Simulation summary

r2SCAN+rVV10 run on U2O2Cl5 (Cmmm) finished: net magnetic moment = 0.00 μB/formula unit
HSE06 hybrid DFT run on WO3 (P4/nmm) finished: net magnetic moment = 0.00 μB/formula unit
r2SCAN meta-GGA run on xenotime-type holmium arsenate (remark: 4f moments left out) finished: net magnetic moment = 0.00 μB/formula unit
r2SCANh run on Mg2Nb2O7 (C2/m) finished: net magnetic moment = 0.00 μB/formula unit
r2SCAN meta-GGA run on CsAgThTe3 (Cmcm) finished: net magnetic moment = 0.00 μB/formula unit
r2SCAN meta-GGA run on HfW4Re3Os2 (P4/mmm) finished: net magnetic moment = 0.00 μB/formula unit
r2SCAN meta-GGA run on ThFeGaH2 (P63/mmc) finished: net magnetic moment = 2.68 μB/formula unit
r2SCAN+rVV10 run on half-Heusler titanium nickel tin finished: net magnetic moment = 0.00 μB/formula unit
AM05 run on ZrTaFeAl3 (R3m) (remark: another spin order may be lower) finished: net magnetic moment = 1.80 μB/formula unit
DFT-LDA run on PuRu (Pm-3m) (remark: doubtful) finished: net magnetic moment = 4.24 μB/formula unit
r2SCANh run on hexagonal zinc metatitanate finished: net magnetic moment = 0.00 μB/formula unit
r2SCAN+U run on K4U3O10 (Cmmm) finished: net magnetic moment = 1.00 μB/formula unit